Ti2GeO6 in C2
functional: PBE+U
conventional cell volume: 299.7 Å³
number of atoms in the cell: 18

tolbachite (CuCl₂)
functional: PET-OMATPES (a learned potential that was trained on r2SCAN), at its own relaxed structure and not DFT's
conventional cell volume (6 atoms): 135.2 Å³
volume per atom: 22.53 Å³

HgCdTe2 in I-42d
functional: LDA
conventional cell volume: 535.7 Å³
number of atoms in the cell: 16

hexagonal BiCa₃N in P6₃/mmc
functional: r2SCAN+rVV10
conventional cell volume (Z = 4): 474.2 Å³